Simulation summary

With r2SCAN, we obtain for half-Heusler NbIrSn a powder SHG coefficient of 121 pm/V, a maximum SHG coefficient d for parallel pump and harmonic polarizations of 166 pm/V, an index of refraction of 4.431 and a Miller's rule coefficient Δ of 0.019 pm/V.